| Compound | Symmetry | System | Theory | Remark | Result |
|---|---|---|---|---|---|
| La8NiIr5 | I-4 | - | r²SCAN | - | formation enthalpy -0.68 eV per atom |
| TaVMn2 | P4/mmm | - | r²SCAN | - | bare conduction-electron plasma energy Ep 4.18 eV; smallest eigenvalue of the unscreened plasma frequency tensor 4.06 eV; ħω of the lowest plasmon 11.43 eV; solar absorptance at zero transmittance 39 %; visible light transmission (VLT) through a 10 nm film 10 %; width of the energy range where the principal components of Re ε differ in sign 0.00 eV |
| Ti3Pd | Pm-3n | - | r²SCAN | - | mean Bader atomic volume of titanium 13.0 Å3; mean Bader atomic volume of palladium 25.5 Å3 |
| Sr2AgSi | R3m | - | r2SCAN+rVV10 | - | imaginary dielectric function ε2 (interband only) at 0.5 eV 28; imaginary dielectric function ε2 (interband only) at 0.75 eV 20; imaginary dielectric function ε2 (interband only) at 1 eV 14; imaginary dielectric function ε2 (interband only) at 1.25 eV 20; imaginary dielectric function ε2 (interband only) at 1.5 eV 12; imaginary dielectric function ε2 (interband only) at 2 eV 8.4 |
| NaFeGe2O6 pyroxene | - | - | WC | not the ground state | magnetization M 0.50 μB/atom |
| ordered SnTe0.8Se0.2 | I4/mmm | - | HSE | - | computed energy band gap 0.00 eV |
| Dy2O3 | Ia-3 | P on O's site | r2SCAN with HSE06 band edges | further charges may be stable | zero-phonon line energy E_ZPL for capture of a hole by the defect with charge -1 3.20 eV; reorganisation energy λ for hole capture by a centre of charge -1 0.95 eV; average vibrational quantum for hole capture by a center of charge -1 49 meV; lower-bound Huang-Rhys factor for capture of a hole by the defect with charge -1 19.1; classical energy barrier for hole capture by multiphonon emission at charge -1 1.34 eV; emission peak energy for radiative hole capture in charge state -1 2.25 eV |
| Y2PdGe | Amm2 | - | PBEsol+DMFT | - | largest long-lived d-shell local moment in the paramagnetic state 0.000 μ_B; max. instantaneous d moment 0.764 μ_B; ratio of the quasiparticle effective mass to the band mass 1.003 |
| Sc3Cu2Au | P4/mmm | - | r²SCAN | - | compression modulus 102 GPa |
| C32H24N2O2 | C2 | - | r2SCAN+rVV10 | - | electron effective mass mn* (density of states) 6.2 m₀; NC (300 K) 3.9e+20 cm⁻³; energy separation to the next conduction band 0.29 eV; effective mass of holes 6.7 m₀; DOS effective mass m*_DOS (holes) 6.0 m₀; Nv at 300 K 3.7e+20 cm⁻³ |
| Ga5AlSn | P4/mmm | - | r²SCAN | - | CIE L* 96; CIELAB a* (+ red, − green) 0.00; color parameter b* 1; chroma C* 1 |
| Heusler Pd2ZrAl | - | - | GGA-PBEsol | - | formation enthalpy -0.82 eV per atom |
| Pd2SbTe3 | P-3m1 | - | r²SCAN | - | DOS(EF) (with SOC) 0.46 per eV per atom |
| AlN(10-10) covered by ScPd2Ga | - | - | r²SCAN | - | interfacial energy 1.43 J m-2 |
| Sc2MoGa5 | I4mm | - | PET-OMAD-S (machine-learned potential) | - | elastic tensor component C44 40.20 GPa; Hill-averaged Poisson ratio 0.321; polycrystalline longitudinal sound velocity 4.907 km/s; transverse wave speed cT in a polycrystalline solid 2.522 km/s; Debye temperature (elastic) 332.1 K |
| C8H4Br6 | P2_1/c | - | r2SCAN+rVV10 | - | C–H nearest-neighbor distance 1.08 Å; shortest C–C distance 1.38 Å; C–Br nearest-neighbor distance 1.95 Å |